Simulation summary

MgZn3S2Se2 (R3m), -0.5% axial strain in the [0001] direction | PBEsol | lowest optical phonon at the zone centre (negative if imaginary): 43.27 cm⁻¹ | mean electronic relative permittivity: 6.100 | long-wavelength refractive index (mean over directions): 2.470 | birefringence (extraordinary less ordinary index): -0.023